First-principles data

LiHo3Ge2O8F2 (C2/c), interstitial H, in the growth that favours it most by r2SCAN with HSE06 band edges → formation energy ΔEf with the Fermi level at the center of the bandgap 0.57 eV
Pt2AuCu (P4/mmm), with the lattice vectors of Ni2AuCu by r2SCAN+SOC → average DOS within approximately ±0.2 eV of the Fermi level 0.704 states/eV per atom
Hf2STe3 (P-3m1) by PBEsol (remark: doubtful: it includes the strain energy of another functional's geometry) → heat of formation -0.99 eV/atom
Ca3ZnGe5O14 (P321) by r2SCAN shifted to the HSE06 gap → refractive index for 589 nm light polarised normal to the c axis 1.79, n (E ∥ c, λ = 589 nm) 1.84